We ran DFT (r2SCAN) on Cs7Ag4 (C2/m, #12) (spin-orbit: if heavy) and found that its logarithmic average phonon frequency ω_log in r2SCAN, including any spin-orbit correction is 3.1 meV and its λ⟨ω²⟩ (r2SCAN, with any SOC correction) is 4 meV².